formula, symmetry, functional, remark, result
Pt₃V, Pm-3m, r2SCAN, -, unit-cell volume 59.28 Å³; number of atoms in the cell 4
AsIn₃NP, P3m1, PET-OMAD-S (machine-learned potential), -, volume of the unit cell (6 atoms) 136.6 Å³
Ag₂LaPd, I4/mmm, r2SCAN, -, unit cell volume (Z = 2) 166.9 Å³; volume per atom 20.86 Å³
Hf5AuZn4, P4/mmm, r2SCAN, -, volume of the conventional unit cell (Z = 1) 179.8 Å³
ordered Sn₀.₅Ge₀.₂₅Si₀.₂₅, P3m1, PET-OMAD-S (machine-learned potential), -, cell volume (4 atoms) 110.2 Å³; volume per atom 27.55 Å³
HfSe₈TiZr₂, C2/m, rev-vdW-DF2, -, volume of the conventional unit cell 599.3 Å³; number of formula units Z 2; volume per atom 24.97 Å³
NaO₄PSr, Pnma, r2SCAN+rVV10, -, volume of the conventional unit cell (Z = 4) 399.0 Å³; volume per atom 14.25 Å³
CuNi₂Zn, Fm-3m, PBEsol, -, unit cell volume 178.3 Å³; number of atoms in the cell 16; volume per atom 11.14 Å³
Li₅RhZn₂, R-3m, r2SCAN, -, "unit cell volume (hexagonal axes, Z = 3) 363.1 Å³"
AlIn₂O₆Sc, R3, MACE-MPA-0+D3(BJ) (machine-learned potential), -, unit cell volume (hexagonal axes) 343.5 Å³; number of atoms in the cell 30
Cu₃O₂, R-3m, r2SCAN, -, "unit-cell volume (hexagonal axes, Z = 3) 189.4 Å³"
Ge₂Rh₃, P-3m1, r2SCAN, -, unit cell volume (5 atoms) 74.91 Å³
GeO₈Si₂Sn, Cmm2, PBEsol, -, cell volume V 222.4 Å³; number of formula units Z 2; volume per atom 9.268 Å³
Y2SiSe, R-3m, r2SCAN, -, "unit cell volume (hexagonal axes, 12 atoms) 298.8 Å³"
AlPd₂V, Fm-3m, r2SCAN, not the ground state, volume of the conventional unit cell (Z = 4) 234.4 Å³
KMg₂(CO₃)₂(HCO₃)·2H₂O, P1, PBE0, -, conventional cell volume (Z = 1) 213.4 Å³; volume per atom 9.700 Å³